Simulation summary

When NOSe2Y3 (space group C2/m) is calculated with r²SCAN, the strongest infrared line is 359 cm-1, the strongest infrared line's intensity is 1447 km/mol, the total infrared intensity is 5958 km/mol and the highest polar longitudinal frequency is 674 cm-1.

When Al7InN8 (space group Cm) is calculated with r²SCAN, the strongest infrared line is 651 cm-1, the strongest infrared line's intensity is 3559 km/mol, the total infrared intensity is 16669 km/mol and the highest polar longitudinal frequency is 882 cm-1.

We ran r²SCAN on Y4TiSi2O9F6 (space group Cmcm) and found that its strongest infrared line is 516 cm-1, its strongest infrared line's intensity is 1686 km/mol, its total infrared intensity is 17448 km/mol and its highest polar longitudinal frequency is 1001 cm-1.

We ran r2SCAN+rVV10 and r2SCAN on C7H5KO5S (space group P-1) and found that its strongest infrared line is 3077 cm-1, its strongest infrared line's intensity is 3926 km/mol, its total infrared intensity is 9071 km/mol and its highest polar longitudinal frequency is 3211 cm-1.

When Ba2F2Se2Zn (space group P-4m2) is calculated with r²SCAN, the strongest infrared line is 205 cm-1, the strongest infrared line's intensity is 517 km/mol, the total infrared intensity is 1839 km/mol and the highest polar longitudinal frequency is 355 cm-1.

When GdKO12P4 (space group C2/c) is calculated with r2SCAN and HSE06, the strongest infrared line is 986 cm-1, the strongest infrared line's intensity is 2083 km/mol, the total infrared intensity is 13091 km/mol and the highest polar longitudinal frequency is 1352 cm-1.

We ran r²SCAN on MgO6PdTe (space group P-31c) and found that its strongest infrared line is 533 cm-1, its strongest infrared line's intensity is 3051 km/mol, its total infrared intensity is 5466 km/mol and its highest polar longitudinal frequency is 714 cm-1.

We ran r²SCAN on Sb3O4Cl (space group P2/c) and found that its strongest infrared line is 534 cm-1, its strongest infrared line's intensity is 1458 km/mol, its total infrared intensity is 7242 km/mol and its highest polar longitudinal frequency is 770 cm-1.

When BiCuO2 (space group P21/m) is calculated with r2SCAN+rVV10 and r2SCAN, the strongest infrared line is 232 cm-1, the strongest infrared line's intensity is 626 km/mol, the total infrared intensity is 2527 km/mol and the highest polar longitudinal frequency is 689 cm-1.

When inverse spinel magnesium gallium oxide (space group Imma) is calculated with r²SCAN, the strongest infrared line is 380 cm-1, the strongest infrared line's intensity is 961 km/mol, the total infrared intensity is 4476 km/mol and the highest polar longitudinal frequency is 752 cm-1.

When SrPd2S4 (space group P21/m) is calculated with r²SCAN, the strongest infrared line is 467 cm-1, the strongest infrared line's intensity is 166 km/mol, the total infrared intensity is 960 km/mol and the highest polar longitudinal frequency is 474 cm-1.

We ran r²SCAN on F6PbZn (space group R-3) and found that its strongest infrared line is 494 cm-1, its strongest infrared line's intensity is 613 km/mol, its total infrared intensity is 1758 km/mol and its highest polar longitudinal frequency is 561 cm-1.

When SSc2Se2 (space group C2/m) is calculated with r²SCAN, the strongest infrared line is 336 cm-1, the strongest infrared line's intensity is 1068 km/mol, the total infrared intensity is 3835 km/mol and the highest polar longitudinal frequency is 432 cm-1.

When Ba3YInS6 (space group R-3c) is calculated with r2SCAN+rVV10 and r2SCAN, the strongest infrared line is 180 cm-1, the strongest infrared line's intensity is 1629 km/mol, the total infrared intensity is 4798 km/mol and the highest polar longitudinal frequency is 313 cm-1.

When Cs2LiS4V (space group Fddd) is calculated with r2SCAN+rVV10 and r2SCAN, the strongest infrared line is 434 cm-1, the strongest infrared line's intensity is 921 km/mol, the total infrared intensity is 1729 km/mol and the highest polar longitudinal frequency is 519 cm-1.

We ran r²SCAN on silver orthosilicate (space group P42/n) and found that its strongest infrared line is 867 cm-1, its strongest infrared line's intensity is 2481 km/mol, its total infrared intensity is 4493 km/mol and its highest polar longitudinal frequency is 920 cm-1.

We ran r²SCAN on GaInO5Sn (space group P2/m) and found that its strongest infrared line is 586 cm-1, its strongest infrared line's intensity is 612 km/mol, its total infrared intensity is 5209 km/mol and its highest polar longitudinal frequency is 766 cm-1.